r2SCAN+U run on V2InO5 [Cmcm, no. 63] (remark: the magnetic order is undecided) finished: site magnetic moment (max.) = 1.17 μ_B, saturation magnetization = 0.36 T, Fermi-level spin polarization magnitude = 100 %, ferromagnetic stabilization energy relative to the lowest competing magnetic order = 2 meV per magnetic atom
r2SCAN with HSE06 band edges run on ZnBeGe2As4 [I-42m, no. 121], lithium atom occupying a beryllium lattice site, defect formation energy minimized over growth conditions finished: formation energy for E_F in the middle of the band gap = 0.99 eV